DFT results

## LuScTa$_{2}$O$_{8}$ [I$\bar{4}$]
DFT-PBE results
cell volume V (24 atoms): 278.6 Å³
volume per atom: 11.61 Å³

## CsBe$_{2}$F$_{5}$ [P321]
DFT-PBE results
cell volume V (Z = 1): 138.0 Å³
volume per atom: 17.25 Å³

## Sc$_{5}$Si$_{6}$ [Cmmm]
DFT-r2SCAN results
unit cell volume (Z = 2): 390.7 Å³

## lead titanate (PbTiO$_{3}$) [Cmcm]
DFT-HSE06 results
cell volume: 984.0 Å³
number of formula units Z: 16
volume per atom: 12.30 Å³

## GdCu$_{2}$In [Fm$\bar{3}$m]
DFT-HSE06 results
unit cell volume: 299.6 Å³
number of atoms in the cell: 16

## TiSn$_{3}$SSe$_{7}$ [P3m1]
rVV10 results
volume of the conventional unit cell: 307.1 Å³
number of formula units Z: 1
volume per atom: 25.59 Å³

## CuAl$_{7}$ [Pmmm]
EAM (force field) results
cell volume: 128.6 Å³
number of formula units Z: 1
volume per atom: 16.08 Å³

## Ag2HgSiSe2S2 [C2]
DFT-r2SCAN results
unit cell volume: 381.9 Å³
number of formula units Z: 2
volume per atom: 23.87 Å³

## Mo$_{2}$Al$_{3}$ [C2/m]
SevenNet-l3i5 (machine-learned potential) results
remark: doubtful: it relaxed to a cell whose proportions differ from the given one's by over 8%
cell volume V (Z = 2): 155.9 Å³

## Li$_{2}$CaNiF$_{6}$ [R3]
r2SCAN+U results
unit cell volume (hexagonal axes, Z = 3): 333.9 Å³

## TaCoCuAl [P4mm]
MACE-MPA-0 (machine-learned potential) results
unit cell volume (Z = 1): 53.61 Å³

## CuIn6Sb2 [P-6]
DFT-r2SCAN results
cell volume V (Z = 1): 233.5 Å³

## KScO$_{2}$ [P6$_{3}$/mmc]
DFT-HSE06 results
cell volume V: 109.2 Å³
number of atoms in the cell: 8
volume per atom: 13.65 Å³

## HfWGeSi$_{3}$ [P4mm]
DFT-HSE06 results
unit-cell volume: 90.04 Å³
number of atoms in the cell: 6
volume per atom: 15.01 Å³

## GdSc2O4 [Cmcm]
DFT-PBE results
cell volume (Z = 4): 343.8 Å³
volume per atom: 12.28 Å³

## ZrTa$_{2}$Ga [Cmcm]
DFT-r2SCAN results
unit cell volume (Z = 4): 300.2 Å³

## TiNbAs [Pnma]
DFT-r2SCAN results
unit cell volume (12 atoms): 200.2 Å³
volume per atom: 16.68 Å³

## NaInGe$_{2}$Cl$_{8}$ [P$\bar{1}$]
r2SCAN+rVV10 results
cell volume V (Z = 1): 315.0 Å³
volume per atom: 26.25 Å³

## Pb$_{2}$MnO$_{4}$ [P$\bar{4}$2$_{1}$c]
vdW-DF2 results
unit cell volume (Z = 8): 941.9 Å³
volume per atom: 16.82 Å³

## hafnium monosilicide (HfSi) [Fm$\bar{3}$m]
DFT-PBEsol results
unit cell volume: 148.5 Å³
number of formula units Z: 4

## Li$_{2}$ZnSnTe$_{4}$ [I$\bar{4}$2m]
r2SCAN+rVV10 results
unit cell volume: 489.0 Å³
number of formula units Z: 2

## PbAlB$_{2}$O$_{5}$F [Pmn2$_{1}$]
DFT-r2SCAN results
unit cell volume: 229.6 Å³
number of formula units Z: 2
volume per atom: 11.48 Å³

## magnesium germanium nitride (MgGeN$_{2}$) [I$\bar{4}$2d]
r2SCANh results
volume of the unit cell: 185.9 Å³
number of formula units Z: 4

## Nb$_{3}$B$_{4}$ [Immm]
DFT-r2SCAN results
volume of the unit cell (14 atoms): 146.3 Å³
volume per atom: 10.45 Å³

## Cu3NdBa2O6 [P4/mmm, tetragonal]
DFT-r2SCAN results
volume of the unit cell: 180.5 Å³
number of atoms in the cell: 12

## WC-type MoN [P-6m2]
DFT-HSE06 results
cell volume (2 atoms): 19.69 Å³

## Na$_{6}$AgO$_{2}$Cl [P4/mmm]
DFT-PBEsol results
cell volume (10 atoms): 186.7 Å³
volume per atom: 18.67 Å³

## SrMn$_{3}$(P$_{2}$O$_{7}$)$_{2}$ [P2$_{1}$/c]
r2SCAN+U results
unit cell volume: 539.9 Å³
number of atoms in the cell: 44
volume per atom: 12.27 Å³

## TiS2 [P-3m1]
PBE+D3(BJ) results
cell volume V (Z = 1): 53.78 Å³

## Sn$_{2}$BAs [Cmcm]
DFT-r2SCAN results
volume of the conventional unit cell: 330.1 Å³
number of formula units Z: 4

## Pd$_{5}$TlSb [P4/mmm]
DFT-r2SCAN results
cell volume V (Z = 1): 123.4 Å³

## Cs2HfI6 [Fm-3m]
DFT-HSE06 results
unit-cell volume (Z = 4): 1696 Å³